Computed values

Calculations on Pb4SSeTe2 (space group Imm2) with HSE06 yield a cell volume of 1012 Å³ and a number of formula units Z of 4.
Calculations on TiV2 (space group P6/mmm) with r2SCAN yield a cell volume V of 44.22 Å³ and a number of atoms in the cell of 3.
With MACE-MPA-0 (machine-learned potential), we obtain for Y2In (space group P63/mmc) a unit cell volume of 169.8 Å³, a number of formula units Z of 2 and a volume per atom of 28.29 Å³.
Calculations on CuIn2 (space group Cmmm) with PET-MAD-S 1.6 (machine-learned potential) yield a unit cell volume (12 atoms) of 249.0 Å³.
With r2SCAN, we obtain for HfRhGa2 (space group I4mm) a unit-cell volume (80 atoms) of 1296 Å³.
Calculations on NiPdSi (space group P-62m) with r2SCAN yield a unit cell volume (9 atoms) of 112.0 Å³ and a volume per atom of 12.44 Å³.
With HSE06, we obtain for InGa3P3As (space group R3m) a unit cell volume (hexagonal axes) of 535.8 Å³ and a number of formula units Z of 3.
With r2SCAN, we obtain for TaOsSb (space group F-43m) a conventional cell volume of 237.6 Å³ and a number of formula units Z of 4.
With PBEsol, we obtain for Pd7BiAs2 (space group Fmmm) a volume of the conventional unit cell (40 atoms) of 665.5 Å³.
Calculations on CoGaRhS4 (space group P4122) with r2SCAN yield a volume of the unit cell of 475.2 Å³ and a number of atoms in the cell of 28.
Calculations on NaCuC2 (space group P4/mmm) with MACE-MPA-0 (machine-learned potential) yield a volume of the unit cell of 70.97 Å³ and a number of formula units Z of 1.
Calculations on PaHfMoO6 (space group P-31c) with r2SCAN+U yield a conventional cell volume (18 atoms) of 236.2 Å³.
With r2SCAN+rVV10, we obtain for YGa2N3 (space group P-3m1) a unit cell volume (6 atoms) of 66.21 Å³.
With PET-MAD-S 1.6 (machine-learned potential), we obtain for Ga2AlN2Sb (space group Cm) a conventional cell volume (12 atoms) of 183.5 Å³.
Calculations on Tb5Al3 (space group P63/mcm) with PBEsol yield a volume of the unit cell (16 atoms) of 414.7 Å³ and a volume per atom of 25.92 Å³.
Calculations on Ni3Sb (space group Pm-3m) with PBE yield a cell volume of 52.13 Å³ and a number of formula units Z of 1.
Calculations on Sc7ZrV7O29(CO3) (space group Cm) with HSE06 yield a conventional cell volume (96 atoms) of 1111 Å³.
With r2SCAN+rVV10, we obtain for Ag4NiTe4 (space group R-3) a unit cell volume (hexagonal axes, 54 atoms) of 1223 Å³.
With PBE+D3, we obtain for Mg5ZnO6 (space group P4/mmm) a unit-cell volume (Z = 1) of 114.7 Å³.
Calculations on ScO2 (space group C2/m) with PBEsol yield a volume of the unit cell (Z = 4) of 125.3 Å³.
Calculations on Hf(HPO3)2 (space group P-3m1) with r2SCAN+rVV10 yield a unit cell volume of 134.3 Å³ and a number of atoms in the cell of 11.
Calculations on Sc3AlN4 (space group R-3m) with SevenNet-0 (machine-learned potential) yield a conventional cell volume (hexagonal axes, 24 atoms) of 255.7 Å³ and a volume per atom of 10.65 Å³.
Calculations on TiNb2N (space group P4/nmm) with r2SCAN yield a cell volume V (Z = 2) of 112.6 Å³.
With r2SCAN, we obtain for SrAlBO4 (space group P21/c) a cell volume (Z = 4) of 321.2 Å³.
With HSE06, we obtain for TaNi4 (space group R-3m) (remark: doubtful) a unit cell volume (hexagonal axes, 15 atoms) of 194.8 Å³ and a volume per atom of 12.99 Å³.
Calculations on BaAcScHfO6 (space group I-4) with r2SCAN yield a unit cell volume (20 atoms) of 284.0 Å³.
Calculations on SrB2C2 (space group I4/mcm) with r2SCAN yield a unit cell volume (Z = 4) of 237.0 Å³.
Calculations on Cu3AgI4 (space group P-43m) with PBEsol yield a unit cell volume of 223.5 Å³ and a number of formula units Z of 1.
Calculations on Y2Hf2N3 (space group R-3m) with r2SCAN yield a unit cell volume (hexagonal axes) of 314.4 Å³, a number of atoms in the cell of 21 and a volume per atom of 14.97 Å³.
With GAM, we obtain for Pt2Pd2Zn (space group C2/m) a conventional cell volume (Z = 2) of 155.7 Å³.
With r2SCAN+D3(BJ), we obtain for ZrV2Se6 (space group P-31m) a cell volume V of 196.1 Å³ and a number of formula units Z of 1.
With r2SCAN, we obtain for ErRuGa3 (space group Pm-3m) a volume of the unit cell (Z = 3) of 255.5 Å³.